Simulation summary

tetragonal ScAuCd in No. 123 by GGA-PBEsol -> D(E) averaged from about 0.2 eV below to about 0.2 eV above E_F 0.495 states/eV per atom
Pd6AuCu in P4/mmm by HISS+SOC (remark: doubtful) -> D(E) averaged from about 0.2 eV below to about 0.2 eV above E_F 0.676 states/eV per atom